Computed values

At the r²SCAN+rVV10 level, WSeBr (P1̄, no. 2) shows a total magnetization of 0.00 μB per formula unit.
At the HSE06 hybrid DFT level, WSb₂O₆ (Pc, no. 7) shows a net magnetic moment per f.u. of 0.00 Bohr magnetons.
According to r2SCAN meta-GGA, Hf₂NiAg₃ (P4mm, no. 99) has a magnetic moment per formula unit of 0.00 μB.
At the rVV10 level, MgTi2Co3 (P4/mmm) shows a magnetic moment of 1.10 μB/formula unit.
According to PBEsol+SOC, CeCuGe (P6₃/mmc, no. 194) has a magnetic moment per formula unit of 0.88 μB.
At the r²SCAN+rVV10 level, TaPt (P4/mmm, no. 123) shows a magnetic moment of 0.00 μB per formula unit.
According to PBE+U, KLaNiO₃ (C2/m, no. 12) has a total spin moment of 0.00 μB per formula unit.
According to r2SCAN meta-GGA, Li₅Cd₄In₂VS₁₂ (P4̄, no. 81) has a magnetic moment of 0.00 μB per formula unit.
According to r²SCAN+U, Mn₂Te₃O₈ (C2/c, no. 15) has a total magnetic moment of 0.00 μB/formula unit.
According to r2SCAN meta-GGA, Th₂OsGe₂ (C2/m, no. 12) has a total magnetic moment of 0.00 μB per formula unit.
According to r2SCAN meta-GGA, BaMnAs (P4/nmm, no. 129) has a total spin moment per formula unit of 0.00 μB.
According to r²SCAN+U, Mn2FeMoO6 (R3) (remark: the magnetic order is undecided) has a total magnetic moment per formula unit of 6.0 μB.
According to r²SCAN+rVV10, ScAsO₄ (I4₁/a, no. 88) has a net moment per formula unit of 0.00 μB.
According to DFT (PBEsol), Ca₂MgRhO₆ (R3̄, no. 148) (remark: not the ground state) has a magnetic moment per formula unit of 0.00 μB.
According to r2SCAN meta-GGA, Cu₃In₃O₈ (C2/m, no. 12) has a total magnetic moment of 0.00 μB/formula unit.
According to PBEsol+SOC, Ba2V2Se2OF2 (I4/mmm) (remark: not the ground state) has a total spin moment of 4.98 μB per formula unit.